First-principles data

When copper thiophosphate (Cu3PS4) in Pmn2_1, No. 31 is calculated with QSGW with the vertex, the band gap by QSGW with the vertex is 2.38 eV and the least direct gap by QSGW with the vertex is 2.43 eV.
When Li2WS4 in P-42m is calculated with vdW-DF-cx, the density is 2.87 g/cm³ and the energy above competing phases is 166 meV/atom.
We ran r²SCAN on Ag4Au5 in I4/mmm, No. 139 and found that its absorption of a small sphere in water (400 to 700 nm) is 39 μm²/μm³ and its absorption of a small sphere in water (700 to 1350 nm) is 0.73 μm²/μm³.
When Bi6GeSe10 in R-3m is calculated with r2SCAN+SOC (remark: The undoped crystal's own electrons and holes change the coefficient by 10 μV/K or more up to 10¹⁸ per cm³ at 300 K, up to 10¹⁹ at 600 K and up to 10²⁰ at 900 K, and the second set's often at heavier doping and lower temperature too. Those values, of which some even have their sign reversed, hang on the gap, and on giving electrons and holes the same relaxation time. r2SCAN usually makes a gap too narrow. HSE06 gives these bands a gap of 0.18 eV), the undoped Seebeck coefficient with scattering by density of states (300 K) is -100 μV/K, the undoped Seebeck coefficient with scattering by density of states (600 K) is -94 μV/K and the undoped Seebeck coefficient with scattering by density of states (900 K) is -76 μV/K.
We ran r²SCAN on YSc2InN in P4/mmm and found that its energy of formation is -1.21 eV/atom.
When Ti2VZn in P4/mmm, No. 123 is calculated with r²SCAN, the mean spins with what they induce (V) is 2.44 μB.
When TiPd4Zn2Sn in P4/mmm, No. 123 is calculated with r²SCAN, the field gradient Vzz (Ti) is 0.55 ×10²¹ V/m², the field gradient's asymmetry (Ti) is 0.00, the quadrupole coupling size (Ti) is 3.28 MHz, the highest NQR line (Ti) is 0.703 MHz, the field gradient Vzz (Pd) is 2.85 ×10²¹ V/m² and the field gradient's asymmetry (Pd) is 0.17.
When a BaSrMnSe3(101) slab in Pnma, No. 62 (Mn-terminated, with 3 Se beneath, from the bulk band edges) is calculated with r2SCAN+rVV10, the surface ionization energy is 5.00 eV.
When MgAgAl in Amm2, No. 38 is calculated with r²SCAN, the colour CIELAB (L*) is 89, the colour CIELAB (a*) is 1, the colour CIELAB (b*) is 0.00 and the colour CIELAB (C*) is 1.
We ran r2SCAN+rVV10 on the neutral point defect V_{Cu} in Ca3Cu2O5 in Immm, No. 71 (pure-element reservoirs, 50-atom supercell) and found that its defect formation energy is 1.30 eV.
When La2Rh3 in Cmce, No. 64 is calculated with r²SCAN, the interband ε2 (3 eV) is 20 and the interband ε2 (5 eV) is 8.4.
When In2HfSiO7 in Cm (+1.6% uniaxial strain along [001]) is calculated with evGW@r2SCAN, the theoretical smallest direct gap is 5.497 eV.